Calculated properties

Within DFT (r2SCAN), KMoO2(PO4) in Fddd is found to have a volume of 15 Å³/atom.
Within DFT (r2SCAN), orthorhombic Ti3CSe in Cmcm, no. 63 is found to have an electron–phonon coupling constant λ of 0.36, a relative contribution of the three lowest phonon branches to λ of 25 %, a superconducting transition temperature of 0.18 K, a Tc^aniso of 0.20 K, a superconducting transition temperature from the McMillan formula of 0.21 K and a superconducting transition temperature from the Allen–Dynes formula of 0.21 K.
Ag substituting for Ti in TiNb2C2 in C2/c (1 in 6) was studied in r2SCAN+SOC, where its substitution energy equals 4.3 eV.
monoclinic MoTiSiGe3 in C2, no. 5 was studied in DFT (PBEsol), where its bulk modulus B equals 156 GPa.
Within DFT (r2SCAN), monoclinic NaInW2O8 (sodium indium double tungstate) in P2/c, no. 13 is found to have an elastic stiffness C46 of -15.1 GPa.
trigonal PbAs2O6 in P-31m, no. 162 was studied in DFT (r2SCAN), where its volume equals 13 Å³/atom.
Within DFT (r2SCAN), the (100) surface of tetragonal barium lanthanum selenide (BaLa2Se4) in I-42d, no. 122 is found to have a γ_surf of 0.6 J m⁻².
tetragonal europium palladium aluminum silicide (EuPdAl4Si2) in P4/mmm, no. 123 was studied in DFT (r2SCAN), where its volume equals 18 Å³/atom.
Y3Ag4Zn2 in C2/m was studied in DFT (r2SCAN), where its Im ε_inter at ħω = 0.5 eV equals 104, its Im ε_inter at ħω = 0.75 eV equals 60, its Im ε_inter at ħω = 1 eV equals 39, its Im ε_inter at ħω = 1.25 eV equals 23, its Im ε_inter at ħω = 1.5 eV equals 18 and its Im ε_inter at ħω = 2 eV equals 9.8.
rhombohedral In4Al3As4Sb3 in R3m, no. 160 was studied in PET-OMAD-S (machine-learned potential), where its stiffness matrix element C44 equals 20.44 GPa, its Poisson's ratio (Hill) equals 0.303, its empirical-model Hv equals 3.512 GPa, its vL (polycrystal) equals 4.046 km/s, its polycrystalline transverse sound velocity equals 2.152 km/s and its Debye temperature derived from elastic moduli equals 234.5 K.
triclinic Nb-Rh-Ir compound Nb4Rh5Ir in P-1, no. 2 was studied in DFT (r2SCAN), where its occupation n_4d per Nb atom equals 4.1, its Nb 4d-band center vs. EF (occupied states) equals -2.84 eV, its occupation n_4d per Rh atom equals 8.2, its Rh 4d-band center vs. EF (occupied states) equals -3.04 eV, its occupation n_5d per Ir atom equals 7.9 and its Ir 5d-band center vs. EF (occupied states) equals -3.47 eV.
monoclinic nickel chromium telluride (Ni2CrTe3) in P21/m, no. 11 was studied in r2SCAN+rVV10, where its magnetization M equals 0.0 μ_B/atom.
Within DFT (r2SCAN), PbMnPa2O8 in Cmmm is found to have a Néel temperature of 153 K, a TMF of 385 K, an asymptotic Curie temperature of 233 K, a magnon band width of 120 meV and a max. magnon speed of 27 km/s.
Ta2PdSe2S4 in C2/m (at 600 K) was studied in r2SCAN+rVV10, where its cubic anharmonic force as a percentage of the harmonic force at classical thermal displacements equals 22, its percentage of the inverse lifetime of heat-carrying phonons due to four-phonon collisions equals 11 and its percentage of κ_lat carried by phonon coherences equals 2.
Within DFT (r2SCAN), Ca2Si5N8 in Cc is found to have a volume of 12 Å³/atom.
Within DFT (r2SCAN), interstitial N in orthorhombic Ta-W compound Ta3W in Immm, no. 71 is found to have a change in cell volume induced by one extra nitrogen atom of 5.9 Å³ and a M_tot(host cell + one N atom) − M_tot(host cell) of 0.00 μB.